## RbVF6 [R-3m]
PBE results
conventional cell volume (hexagonal axes): 413.5 Å³
number of formula units Z: 3

## FeCo2Pt [I-4m2]
PBEsol results
conventional cell volume (8 atoms): 95.48 Å³

## Y4ON3 [Pm-3m]
r2SCAN results
conventional cell volume (8 atoms): 115.1 Å³

## Nb4Mo2Si3Ge [Amm2]
vdW-DF2 results
conventional cell volume: 332.4 Å³
number of formula units Z: 2

## Mo2SSe2Te [Cm]
r²SCAN+D3(BJ) results
conventional cell volume (24 atoms): 509.6 Å³

## pyrite-type PtSb2 [Pa-3]
PBE results
conventional cell volume: 281.4 Å³
number of formula units Z: 4
volume per atom: 23.45 Å³

## HfWTiN3 [P-3m1]
HSEsol results
conventional cell volume (12 atoms): 120.7 Å³
volume per atom: 10.06 Å³

## Ta2Co12AlGa [I4/mmm]
SevenNet-0 (machine-learned potential) results
conventional cell volume: 375.1 Å³
number of atoms in the cell: 32
volume per atom: 11.72 Å³

## 4H-copper [P6_3/mmc]
MACE-MPA-0 (machine-learned potential) results
conventional cell volume: 48.19 Å³
number of atoms in the cell: 4
volume per atom: 12.05 Å³

## V8Ir [I4/mmm]
HSE06 results
conventional cell volume: 234.4 Å³
number of formula units Z: 2
volume per atom: 13.02 Å³

## Pt6Ga8Si [R-3]
r2SCAN results
conventional cell volume (hexagonal axes): 731.7 Å³
number of formula units Z: 3
volume per atom: 16.26 Å³

## A15 triniobium germanide
AM05 results
conventional cell volume: 132.4 Å³
number of atoms in the cell: 8

## Ga3AlN4 [P3m1]
PET-MAD-S 1.6 (machine-learned potential) results
conventional cell volume (8 atoms): 89.10 Å³

## NbCoPd [Imm2]
HSE06 results
remark: doubtful
conventional cell volume: 85.60 Å³
number of atoms in the cell: 6

## HfTiMo2C4 [C2/m]
PET-MAD-S 1.6 (machine-learned potential) results
conventional cell volume: 172.5 Å³
number of formula units Z: 2

## Hf3NbN4 [Pmm2]
PBEsol results
conventional cell volume (8 atoms): 91.45 Å³

## Mg3InN3 [Ima2]
r2SCAN results
conventional cell volume (Z = 4): 363.2 Å³
volume per atom: 12.97 Å³

## ScWC2 [P6_3/mmc]
PBEsol results
conventional cell volume: 87.17 Å³
number of formula units Z: 2
volume per atom: 10.90 Å³

## digallium pentatelluride [Cmc2_1]
rev-vdW-DF2 results
conventional cell volume (28 atoms): 898.4 Å³

## SnSi4 [Cm]
SevenNet-0 (machine-learned potential) results
conventional cell volume: 454.4 Å³
number of atoms in the cell: 20

## AuIn8Sb [C222]
r2SCAN results
conventional cell volume: 527.4 Å³
number of atoms in the cell: 20

## NbRhPtPd [P4mm]
PBEsol results
conventional cell volume: 60.13 Å³
number of formula units Z: 1

## Hf6VAs2 [P-62m]
r2SCAN results
conventional cell volume (9 atoms): 172.9 Å³
volume per atom: 19.21 Å³

## protactinium metal [I4/mmm]
r²SCAN+SOC results
conventional cell volume (2 atoms): 49.36 Å³